First-principles data

Compound	Symmetry	Case	Method	Remark	Result
PtV2Te6	C2/m, monoclinic	-	HLE17	-	magnetization M 0.42 μB per atom
HfZrRuRh	F-43m	-	r²SCAN	-	shear elastic modulus 41.6 GPa; Young's modulus (Y) 116 GPa; Poisson ratio (ν) 0.40; theoretical density 11.4 g cm⁻³; B 190 GPa; universal anisotropic index 1.6
C4Cl3CoO4Pb	R3	-	mBJ	-	calculated direct band gap 2.605 eV
BaZrN2	P4/nmm, tetragonal	external pressure of 16 GPa	BLYP	without LO-TO splitting	highest phonon wavenumber at q = 0 (without LO–TO splitting) 750 cm⁻¹
K2(H6TeO6)(SeO4)	C2/c, monoclinic	(11-1) face, terminated by KO (out of KO2) over O (out of OSe), Se (out of OSe), O, H, O (out of KO2) and 2 H	r²SCAN	-	energy of filled surface states above the top of the valence band 0.80 eV; isotropic surface stress f (tensile positive) 0.3 N/m
Pt2ZrAl	P63/mmc, hexagonal	-	r²SCAN	-	EFG V_zz (Zr) -8.29 ×10²¹ V/m²; EFG asymmetry parameter η at the Zr site 0.00; magnitude of the Zr quadrupole coupling constant 35.3 MHz; maximum zirconium nuclear quadrupole resonance (NQR) frequency 10.6 MHz; EFG V_zz (Al) 3.95 ×10²¹ V/m²; EFG asymmetry parameter η at the Al site 0.00
SnGeSe3	P-31m, trigonal	2D sheet, layer count 2	vdW-DF3-opt2	-	mean density of states in a window of roughly ±0.2 eV centred on E_F 0.458 states/eV per atom
FeNi2	Cmcm, orthorhombic	-	r²SCAN	-	first-neighbor distance r(Fe–Ni) 2.44 Å
HfTaN	Cmmm, orthorhombic	-	PET-OMAD-S (machine-learned potential)	without LO-TO splitting	highest phonon wavenumber at q = 0 (without LO–TO splitting) 655 cm⁻¹
InAsTe3	Cmc21, orthorhombic	-	r²SCAN+rVV10	-	sliding energy barrier 2.37 meV/Å²
FrAlCl4	Pnma	-	r²SCAN+rVV10	-	E above hull 0.0 meV/atom; theoretical density 3.39 g cm⁻³; formation enthalpy with spin-orbit coupling -2.123 eV/atom
K3CeF7	Cm, monoclinic	-	r²SCAN	-	EFG V_zz (Ce) 2.72 ×10²¹ V/m²; EFG asymmetry parameter η at the Ce site 0.55